Formula & Symmetry & Functional & Result \\
\hline
Sm2RuGe & Amm2 & r2SCAN & volume of the conventional unit cell 186.0 Å³; number of formula units Z 2 \\
sodium triborate & P2_1/c & r2SCAN & volume of the conventional unit cell 1193 Å³; number of formula units Z 12; volume per atom 11.05 Å³ \\
KPmTe4 & P4/nbm & r2SCAN+rVV10 & volume of the conventional unit cell 412.6 Å³; number of atoms in the cell 12 \\
Fe5Sn & C2/m & r2SCAN & volume of the conventional unit cell 157.3 Å³; number of atoms in the cell 12 \\
ScCoSiC & Pmc2_1 & HSE06 & volume of the conventional unit cell 323.3 Å³; number of atoms in the cell 24 \\
MnZrO3 & R3c & r2SCANh & volume of the conventional unit cell (hexagonal axes) 362.4 Å³; number of formula units Z 6; volume per atom 12.08 Å³ \\
NbO-type rhenium mononitride & - & r2SCAN & volume of the conventional unit cell (6 atoms) 65.88 Å³ \\
LuBiCl6 & P2_1/m & r2SCAN+rVV10 & volume of the conventional unit cell (16 atoms) 383.5 Å³; volume per atom 23.97 Å³ \\
V2MoO8 & P2 & PET-OMat-S (machine-learned potential) & volume of the conventional unit cell 153.2 Å³; number of formula units Z 1; volume per atom 13.93 Å³ \\
ScNbMn2 & P4/mmm & PBEsol & volume of the conventional unit cell 58.43 Å³; number of atoms in the cell 4 \\
Na3LiPb3O8 & R-3m & r2SCAN & volume of the conventional unit cell (hexagonal axes) 604.8 Å³; number of formula units Z 3; volume per atom 13.44 Å³ \\
InGaS2 & R3m & PBE+D3(BJ) & volume of the conventional unit cell (hexagonal axes) 284.0 Å³; number of formula units Z 3; volume per atom 23.67 Å³ \\
HfTiSnPtSe8 & P2/m & vdW-DF & volume of the conventional unit cell 319.1 Å³; number of formula units Z 1; volume per atom 26.59 Å³ \\
BaBeAsH & P3m1 & PBE & volume of the conventional unit cell (Z = 1) 74.12 Å³; volume per atom 18.53 Å³ \\
magnesium sulphide & I-43m & LDA & volume of the conventional unit cell (Z = 8) 440.4 Å³ \\
C5H4CuN3O & Pnma & r2SCAN+rVV10 & volume of the conventional unit cell 583.5 Å³; number of atoms in the cell 56; volume per atom 10.42 Å³ \\
wurtzite AlP & P63mc & r2SCAN & volume of the conventional unit cell 82.39 Å³; number of formula units Z 2 \\
CuCoBr2I2 & P1 & PBEsol & volume of the conventional unit cell (Z = 1) 179.1 Å³; volume per atom 29.84 Å³ \\
NiAs-type titanium(II) sulfide & - & PET-OMat-S (machine-learned potential) & volume of the conventional unit cell 59.11 Å³; number of atoms in the cell 4; volume per atom 14.78 Å³ \\
niobium dicarbide & P6/mmm & PBEsol & volume of the conventional unit cell (3 atoms) 26.28 Å³ \\
WZn15Sn16As24N8 & P1 & r2SCAN & volume of the conventional unit cell (Z = 1) 1395 Å³; volume per atom 21.79 Å³ \\
SnPbSeTe & P4/mmm & rev-vdW-DF2 & volume of the conventional unit cell (4 atoms) 128.8 Å³ \\
niobium dioxide & C2/m & MACE-MPA-0 (machine-learned potential) & volume of the conventional unit cell (24 atoms) 337.1 Å³ \\
BaPdBi2 & Cmcm & PBEsol & volume of the conventional unit cell (16 atoms) 480.5 Å³; volume per atom 30.03 Å³ \\